DFT results

Formula & Space group & Theory & γ$_{el}$ [mJ/(mol K²)] \\
\hline
Cu$_3$SeF$_8$ & C222 & PBEsol+DMFT & 45.01 \\